Crystal	Space group	Method	Result
monoclinic Pd8Ga2Bi	#12	DFT (r2SCAN)	principal component of the electric field gradient at the gallium site 3.72 ×10²¹ V/m²; EFG asymmetry parameter η at the Ga site 0.31; absolute value of the nuclear quadrupole coupling constant of gallium 15.4 MHz; highest NQR transition frequency for Ga 7.82 MHz; principal component of the electric field gradient at the bismuth site -31.0 ×10²¹ V/m²; EFG asymmetry parameter η at the Bi site 0.30
hexagonal Ti4InPN2	#187	DFT (r2SCAN)	principal component of the electric field gradient at the indium site -22.9 ×10²¹ V/m²; EFG asymmetry parameter η at the In site 0.00; absolute value of the nuclear quadrupole coupling constant of indium 428 MHz; highest NQR transition frequency for In 71.3 MHz; principal component of the electric field gradient at the phosphorus site -2.56 ×10²¹ V/m²; EFG asymmetry parameter η at the P site 0.00
Nb2Ru2In	Cmcm	DFT (r2SCAN)	principal component of the electric field gradient at the indium site 7.30 ×10²¹ V/m²; EFG asymmetry parameter η at the In site 0.68; absolute value of the nuclear quadrupole coupling constant of indium 136 MHz; highest NQR transition frequency for In 21.9 MHz
Sc2CoRu5B2	P4/mbm	DFT (r2SCAN)	principal component of the electric field gradient at the scandium site 2.30 ×10²¹ V/m²; EFG asymmetry parameter η at the Sc site 0.94; absolute value of the nuclear quadrupole coupling constant of scandium 12.2 MHz; highest NQR transition frequency for Sc 2.37 MHz; principal component of the electric field gradient at the cobalt site 0.83 ×10²¹ V/m²; EFG asymmetry parameter η at the Co site 0.00
Na3CuO2	Ibam	DFT (r2SCAN)	principal component of the electric field gradient at the copper site -8.86 ×10²¹ V/m²; EFG asymmetry parameter η at the Cu site 0.72; absolute value of the nuclear quadrupole coupling constant of copper 47.1 MHz; highest NQR transition frequency for Cu 25.5 MHz; principal component of the electric field gradient at the oxygen site 5.90 ×10²¹ V/m²; EFG asymmetry parameter η at the O site 0.08
monoclinic Ca3Pt3Si	#12	DFT (r2SCAN)	principal component of the electric field gradient at the silicon site 2.20 ×10²¹ V/m²; EFG asymmetry parameter η at the Si site 0.10
BaPd4Si4	I4/m	DFT (r2SCAN)	principal component of the electric field gradient at the barium site 12.8 ×10²¹ V/m²; EFG asymmetry parameter η at the Ba site 0.00; absolute value of the nuclear quadrupole coupling constant of barium 72.9 MHz; highest NQR transition frequency for Ba 36.4 MHz; principal component of the electric field gradient at the palladium site 7.49 ×10²¹ V/m²; EFG asymmetry parameter η at the Pd site 0.20
La2Pt6SiSb	Pmmn	DFT (r2SCAN)	principal component of the electric field gradient at the antimony site -13.3 ×10²¹ V/m²; EFG asymmetry parameter η at the Sb site 0.74; absolute value of the nuclear quadrupole coupling constant of antimony 175 MHz; highest NQR transition frequency for Sb 48.2 MHz
orthorhombic LiNiN	#26	DFT (r2SCAN)	principal component of the electric field gradient at the lithium site 0.184 ×10²¹ V/m²; EFG asymmetry parameter η at the Li site 0.34; absolute value of the nuclear quadrupole coupling constant of lithium 0.178 MHz; highest NQR transition frequency for Li 0.091 MHz; principal component of the electric field gradient at the nickel site -2.38 ×10²¹ V/m²; EFG asymmetry parameter η at the Ni site 0.34
TaI5Cl6	P-1	r2SCAN+rVV10	principal component of the electric field gradient at the tantalum site 9.48 ×10²¹ V/m²; EFG asymmetry parameter η at the Ta site 0.62; absolute value of the nuclear quadrupole coupling constant of tantalum 726 MHz; highest NQR transition frequency for Ta 149 MHz
monoclinic GdO(OH)	#11	DFT (r2SCAN)	principal component of the electric field gradient at the gadolinium site -3.60 ×10²¹ V/m²; EFG asymmetry parameter η at the Gd site 0.11; absolute value of the nuclear quadrupole coupling constant of gadolinium 111 MHz; highest NQR transition frequency for Gd 55.4 MHz; principal component of the electric field gradient at the hydrogen site 4.53 ×10²¹ V/m²; EFG asymmetry parameter η at the H site 0.00
orthorhombic Pd14AgZn	#38	DFT (r2SCAN)	principal component of the electric field gradient at the silver site 4.25 ×10²¹ V/m²; EFG asymmetry parameter η at the Ag site 0.19; principal component of the electric field gradient at the zinc site 1.67 ×10²¹ V/m²; EFG asymmetry parameter η at the Zn site 0.40; absolute value of the nuclear quadrupole coupling constant of zinc 4.92 MHz; highest NQR transition frequency for Zn 1.43 MHz